crystal  symmetry  theory  optical absorption per unit volume of a small spherical particle in water between 400 and 700 nm [μm²/μm³]  optical absorption per unit volume of a small spherical particle in water between 700 and 1350 nm [μm²/μm³]
GaMgBa  #62  r2SCAN  16  6.9